At the DFT-PBEsol level, PbS (lead sulfide) (space group F-43m, cubic) shows a unit cell volume of 279.4 Å³ and a number of formula units Z of 4. According to DFT-PBEsol, Mg2TaO3 (space group P-3m1) has a unit cell volume of 58.04 Å³ and a number of formula units Z of 1. At the r2SCAN+rVV10 level, monoclinic TiBr4 shows a cell volume of 680.0 Å³ and a number of atoms in the cell of 20. According to DFT-r2SCAN, Ti2NiPd (space group P4mm) has a unit-cell volume (4 atoms) of 58.20 Å³. At the rev-vdW-DF2 level, S (space group P21/c) shows a unit cell volume of 893.9 Å³ and a number of atoms in the cell of 36. At the DFT-PBEsol level, GeSnO3 (space group R3m, rhombohedral) (remark: doubtful: two programs disagree under PBEsol) shows a cell volume V (hexagonal axes, 15 atoms) of 205.4 Å³. According to DFT-PBE, the Li-Mg-Pt compound Li2MgPt (space group F-43m, cubic) has a unit cell volume (Z = 4) of 248.3 Å³ and a volume per atom of 15.52 Å³. At the AM05 level, GeSi5C2 (space group Pmm2) shows a unit cell volume of 118.1 Å³, a number of formula units Z of 1 and a volume per atom of 14.77 Å³.